According to r2SCAN meta-GGA, ordered NiAl0.5Ga0.5 (P4/mmm, No. 123) has a volume of the unit cell (4 atoms) of 47.27 Å³.

According to DFT (PBEsol), Li2SnO2 (P-3m1, No. 164) has a volume of the unit cell (Z = 1) of 57.17 Å³.

At the r2SCAN meta-GGA level, Ti3Te2O12 (P312) shows a volume of the unit cell (Z = 1) of 194.5 Å³ and a volume per atom of 11.44 Å³.

According to SG4, Cu2SnO2 (C2/c, No. 15) has a volume of the unit cell (20 atoms) of 266.3 Å³ and a volume per atom of 13.31 Å³.

According to r2SCAN meta-GGA, Ca2PbSnSi2O10 (P-1) has a volume of the unit cell of 404.2 Å³ and a number of atoms in the cell of 32.

At the OFR2 level, Ta2PdSb3 (P-4m2, No. 115) shows a volume of the unit cell (6 atoms) of 120.3 Å³ and a volume per atom of 20.05 Å³.

According to r2SCAN meta-GGA, KMnC4Sb (Immm, No. 71) has a volume of the unit cell (28 atoms) of 513.0 Å³.

At the r2SCAN+D3 level, GdFeO3 (Pnma) shows a volume of the unit cell (20 atoms) of 227.4 Å³.